Computed values

[DFT (PBEsol)] NOSb (Cc): static relative permittivity = 8
[DFT (r2SCAN)] La₂O₅Sn (Pnma): static relative permittivity = 20
[DFT (PBEsol)] AgIn₂NaSe₃Te (P1) (remark: doubtful): static relative permittivity = 11
[DFT (PBEsol)] LiNaRaSe₄Sn (I4̄), +2.4% uniaxial strain along [001]: static relative permittivity = 11
[r²SCAN+U and HSE06] BaO₈P₂V (C2/m): static relative permittivity = 12
[DFT (r2SCAN)] La₄N₂SSe₂ (C2/m): static relative permittivity = 22
[DFT (r2SCAN)] In2S2Te (I41md): static relative permittivity = 8
[r²SCAN and r²SCAN+rVV10] wurtzite cuprous iodide: static relative permittivity = 7 [measured: CuI (phase not stated): static permittivity 6.5 (4 K)]
[DFT (r2SCAN)] Mg3Nb6O11 (P-3m1): static relative permittivity = 13
[DFT (r2SCAN)] BiLuO₃ (C2/c): static relative permittivity = 26
[DFT (PBEsol)] ClLi₄N (R3̄m), -1.5% biaxial strain in the (10-10) plane: static relative permittivity = 9
[DFT (r2SCAN)] Ba2ZnH6 (P-3m1), +2.4% biaxial strain in the (0001) plane: static relative permittivity = 17
[r²SCAN and r²SCAN+rVV10] (H3O)2ZrF6 (C2/c): static relative permittivity = 8
[r²SCAN+U and HSE06] FeO₅SbSr (C2/c): static relative permittivity = 11
[DFT (r2SCAN)] O₃SrZn₂ (Pmn2₁): static relative permittivity = 11
[DFT (r2SCAN)] Rb2BeF4 (Pnma): static relative permittivity = 6
[DFT (PBEsol)] O₆SnSrTi₂ (R3): static relative permittivity = 24
[r²SCAN+D3(BJ)-ATM] Ca6SO2Br6 (P-31m): static relative permittivity = 11
[DFT (PBEsol)] trihafnium tetranitride (C2/m), -2.25% biaxial strain in the (001) plane (remark: doubtful): static relative permittivity = 38 [measured: Hf3N4 (amorphous): static permittivity 30 (film, grown by atomic layer deposition)]
[r²SCAN and HSE06] Dy3FeGaS7 (P63): static relative permittivity = 16
[r²SCAN+U and HSE06] GeMoO₆V (Pc): static relative permittivity = 25
[DFT (r2SCAN)] Y2MgPdO6 (P21/c): static relative permittivity = 16
[DFT (r2SCAN)] La₂MgO₆Si (R3̄): static relative permittivity = 25
[DFT (r2SCAN)] F₂Na₂O₈SiU₂ (I4₁/amd): static relative permittivity = 10
[DFT (r2SCAN)] calcium nitride bromide (R3̄m): static relative permittivity = 12
[DFT (r2SCAN)] AgHg₃O₆Sb (R3̄c): static relative permittivity = 12
[r²SCAN and HSE06] cubanite (CuFe2S3) (Pnma): static relative permittivity = 13
[r²SCAN and r²SCAN+rVV10] CdC₂O₄·3H₂O (P1̄): static relative permittivity = 5
[DFT (PBEsol)] In2S2Se (I41md): static relative permittivity = 8
[DFT (r2SCAN)] O₈SiSr₆ (Fm3̄m): static relative permittivity = 16
[DFT (PBEsol)] BaCaLi2P2 (P-3m1) (remark: doubtful): static relative permittivity = 28
[DFT (r2SCAN)] H₆Mg₂Sr (P3̄1m): static relative permittivity = 13